Calculated properties

| Crystal | Space group | Method | Result |
|---|---|---|---|
| PdAuGa | P-62m | r2SCAN | absorptive part of the interband relative permittivity at 0.5 eV 25; absorptive part of the interband relative permittivity at 0.75 eV 25; absorptive part of the interband relative permittivity at 1 eV 15; absorptive part of the interband relative permittivity at 1.25 eV 22; absorptive part of the interband relative permittivity at 1.5 eV 28; absorptive part of the interband relative permittivity at 2 eV 26 |
| hexagonal LaMgNi₈B₂ | P6/mmm | r2SCAN | absorptive part of the interband relative permittivity at 3 eV 10; absorptive part of the interband relative permittivity at 5 eV 8.3 |